Simulation summary

## Rb2Mn(SeO4)2·6H2O (space group P21/c)
r2SCAN+U results
cell volume: 737.8 Å³
number of atoms in the cell: 62

## LaBi3O6 (space group P6/mmm)
r2SCAN+rVV10 results
unit-cell volume: 338.8 Å³
number of formula units Z: 2

## NaEuS2 (space group #166)
r2SCAN meta-GGA results
unit cell volume (hexagonal axes, 12 atoms): 285.8 Å³

## InTe3 (space group #63)
r2SCAN+rVV10 results
cell volume: 491.4 Å³
number of atoms in the cell: 16